Simulation summary

With r2SCAN with HSE06 band edges, we obtain for an O vacancy defect in Ba₂InO₃F in P4/nmm (crystallographic site 4f, (x, y, z) = (0.75, 0.25, 0.26)) (remark: further charges may be stable) a double donor level (+2/+1) above Ev of 1.85 eV, a double donor level (+2/+1) below Ec of 1.77 eV, a donor level (+1/0) above Ev of 2.06 eV and a donor level (+1/0) below Ec of 1.57 eV.
Calculations on an O self-interstitial in alpha-Bi₂O₂(SeO₃) with r2SCAN+rVV10 with HSE06 band edges (remark: further charges may be stable) yield a transition level (0/−2) above Ev of 2.29 eV and a transition level (0/−2) below Ec of 1.77 eV.
With PBE0, we obtain for B on Al's site next to O on N's site in wurtzite AlN in P63mc a donor level (+1/0) above Ev of 5.13 eV and an acceptor level (0/−1) above Ev of 5.45 eV.
With r2SCAN with HSE06 band edges, we obtain for interstitial Sn in chalcopyrite ZnSnP2 in I-42d a transition level (+4/+3) above Ev of 0.26 eV and a transition level (+4/+3) below Ec of 1.42 eV.
Calculations on Ag vacancy in Ag3SbSe2S2 in C2 (site 4c at 0.22 0.34 0.27) with r2SCAN+rVV10 with HSE06 band edges yield an acceptor level (0/−1) above Ev of 0.03 eV and an acceptor level (0/−1) below Ec of 1.05 eV.
With hybrid DFT (HSE06), we obtain for a Sc vacancy defect in ScInO₃ in R-3 a transition level (−1/−3) above Ev of 1.84 eV and a transition level (−1/−3) below Ec of 3.04 eV.
Calculations on antisite Te on the Zn sublattice in defect chalcopyrite ZnGa₂Te₄ with r2SCAN+rVV10 with HSE06 band edges yield a double donor level (+2/+1) above Ev of 0.07 eV, a double donor level (+2/+1) below Ec of 1.73 eV, a donor level (+1/0) above Ev of 0.52 eV, a donor level (+1/0) below Ec of 1.28 eV, an acceptor level (0/−1) above Ev of 1.20 eV and an acceptor level (0/−1) below Ec of 0.60 eV.
Experimentally, Si (Fd-3m) has a defect level above the valence band of 1.07 eV (for Sb, donor) and a defect level below the conduction band of 39 meV, or 0.039 eV (for Sb, donor ground state). With hybrid DFT (HSE06), we obtain for Sb on Si's site in open-framework Si (Si24) in Cmcm (site 8f at 0 0.24 0.05) a donor level (+1/0) above Ev of 1.00 eV and a donor level (+1/0) below Ec of 0.03 eV.
Calculations on N on O's site in AgIr(SO4)2 in C2/m (site 8j at 0.02 0.26 0.29) with hybrid DFT (HSE06) yield an acceptor level (0/−1) above Ev of 1.69 eV and an acceptor level (0/−1) below Ec of 1.93 eV.
Calculations on a Ru interstitial in amorphous InGaZnO₄ (averaged over sites) with hybrid DFT (HSE06) (remark: this method failed its lab check; a learned potential made the glass; often metastable) yield a double donor level (+2/+1) above Ev of 3.11 eV, a double donor level (+2/+1) below Ec of -0.35 eV, a donor level (+1/0) above Ev of 3.11 eV, a donor level (+1/0) below Ec of -0.36 eV, a transition level (+2/0) above Ev of 3.11 eV and a transition level (+2/0) below Ec of -0.35 eV.
Calculations on a Zn vacancy defect in ordered Hg₀.₅Zn₀.₅S in Pmn2₁ with hybrid DFT (HSE06) yield a transition level (+2/0) above Ev of 0.44 eV, a transition level (+2/0) below Ec of 1.06 eV, a transition level (0/−2) above Ev of 0.70 eV and a transition level (0/−2) below Ec of 0.79 eV.
With r2SCAN with HSE06 band edges, we obtain for P on the Si site in ZrSiO₄ in I4₁/amd a donor level (+1/0) above Ev of 5.46 eV and a donor level (+1/0) below Ec of 0.98 eV.